Bi2OSe2 (P4/nmm) (at 300 K) was studied in r2SCAN+rVV10, where its lattice thermal conductivity equals 1.9 W m-1 K-1, its lattice thermal conductivity without isotope scattering equals 1.9 W m-1 K-1, its κ_lat (grain size 100 nm) equals 1.6 W m-1 K-1, its lattice thermal diffusivity equals 1.1 mm²/s, its volumetric heat capacity at constant volume equals 1.64 MJ/(m³ K) and its heat-capacity-weighted anharmonic linewidth (% of frequency) equals 5.7.

Cu₃TaSe₂S₂ (Cmm2) (T = 300 K) was studied in r2SCAN meta-GGA, where its κph ∥ a equals 5.6 W m-1 K-1, its κL along b equals 5.2 W m-1 K-1 and its c-axis phonon thermal conductivity kph equals 5.1 W m-1 K-1.

Within r2SCAN meta-GGA, β-BiNbO₄ (T = 300 K) is found to have a κph ∥ a of 2.0 W m-1 K-1, a κL along b of 1.9 W m-1 K-1 and a c-axis phonon thermal conductivity kph of 1.7 W m-1 K-1.

BaSnP₂Se₈ (P3̄) (T = 300 K) was studied in r2SCAN+rVV10, where its κph ∥ a equals 0.53 W m-1 K-1, its κL along b equals 0.53 W m-1 K-1 and its c-axis phonon thermal conductivity kph equals 0.42 W m-1 K-1.